r²SCAN+rVV10 predicts that Ba3Mn2As2Te2 (Pnma) has a unit-cell volume (Z = 4) of 1130 Å³.
r²SCAN gives hexagonal NaGeN (P6_3mc) a unit-cell volume (6 atoms) of 85.26 Å³ and a volume per atom of 14.21 Å³.
GGA-PBEsol predicts that monoclinic Sn2Ge2STe3 (Cm) has a unit-cell volume of 425.6 Å³ and a number of atoms in the cell of 16.
PBE+D3(BJ) gives monoclinic Cd2AsPTe6 (Cm) a unit-cell volume (20 atoms) of 610.1 Å³.
r²SCAN gives Ca4Sn2SeS7 (Pm) a unit-cell volume of 325.9 Å³ and a number of atoms in the cell of 14.
r²SCAN gives tetragonal Sr2ZrSnO6 (I4/m) a unit-cell volume (Z = 2) of 272.9 Å³.
GGA-PBE predicts that tetragonal Sr2RuBiO6 (P4/mmm) (remark: doubtful) has a unit-cell volume (10 atoms) of 151.3 Å³.
RPBE predicts that wulfenite (PbMoO4) (I4_1/a) has a unit-cell volume of 393.1 Å³ and a number of atoms in the cell of 24.
GGA-PBEsol gives CuAu-type NbIr a unit-cell volume (Z = 1) of 31.12 Å³.
HSE predicts that hexagonal TiPdAs (P-62m) (remark: doubtful) has a unit-cell volume (Z = 3) of 142.2 Å³.
MACE-MPA-0+D3(BJ) (machine-learned potential) predicts that KScTi2O6 (Amm2) has a unit-cell volume of 238.6 Å³ and a number of atoms in the cell of 20.
SCAN predicts that tetragonal YTaO4 (I-4m2) has a unit-cell volume of 175.6 Å³ and a number of atoms in the cell of 12.
r²SCAN predicts that tetragonal NaAlO2 (P4_12_12) has a unit-cell volume (Z = 4) of 198.7 Å³.
r²SCAN predicts that rhombohedral LiAlSn2O6 (R3) has a unit-cell volume (hexagonal axes) of 316.8 Å³ and a number of atoms in the cell of 30.
GGA-PBE predicts that monoclinic Ta5NbC2N4 (Cm) has a unit-cell volume of 282.7 Å³ and a number of formula units Z of 2.
GGA-PBEsol predicts that trigonal SrMgZn2Ga2 (P-3m1) has a unit-cell volume (6 atoms) of 121.7 Å³.
r²SCAN+rVV10 gives orthorhombic CsBaF3 (Pnma) a unit-cell volume of 482.2 Å³ and a number of atoms in the cell of 20.
r²SCAN gives Nd4Cu5O11 (C2/m) a unit-cell volume (Z = 4) of 1014 Å³.
r²SCAN+rVV10 gives rhombohedral NaSnP (R3m) a unit-cell volume (hexagonal axes, Z = 3) of 230.4 Å³.
r²SCAN predicts that DyFe2Al (P-3m1) has a unit-cell volume of 400.8 Å³ and a number of atoms in the cell of 24.
GGA-PBEsol gives monoclinic SrVN2 (P2_1/c) a unit-cell volume of 233.2 Å³, a number of formula units Z of 4 and a volume per atom of 14.58 Å³.
DFT-LDA gives ZnSe (P42/mnm) a unit-cell volume (8 atoms) of 183.7 Å³.
GGA-PBE gives ScSi2TaO8 (I-4) a unit-cell volume of 231.3 Å³ and a number of atoms in the cell of 24.
GGA-PBEsol gives CsSrI3 (Cm) a unit-cell volume of 517.1 Å³, a number of atoms in the cell of 10 and a volume per atom of 51.71 Å³.
MACE-MPA-0 (machine-learned potential) gives trigonal RhCo (P3m1) a unit-cell volume (4 atoms) of 51.55 Å³.
GGA-PBE gives trigonal In2AlN3 (P3m1) a unit-cell volume of 170.3 Å³, a number of atoms in the cell of 12 and a volume per atom of 14.19 Å³.
HSE gives BeAlSiO4(OH) (P21/c) a unit-cell volume of 312.1 Å³ and a number of formula units Z of 4.
GGA-PBEsol gives TlBiSe2 (R3m) a unit-cell volume (hexagonal axes, Z = 3) of 349.3 Å³.
HSE predicts that cubic Laves phase PuPt2 has a unit-cell volume (Z = 8) of 452.4 Å³.
EAM (force field) predicts that orthorhombic Ti3AuAl2 (Cmmm) has a unit-cell volume of 211.6 Å³ and a number of atoms in the cell of 12.
r²SCAN predicts that HfTiIr2Co2Ga2 (P-4m2) has a unit-cell volume of 113.4 Å³ and a number of formula units Z of 1.
HSE gives orthorhombic GeSCl2 (Pna2_1) a unit-cell volume (Z = 4) of 625.0 Å³ and a volume per atom of 39.06 Å³.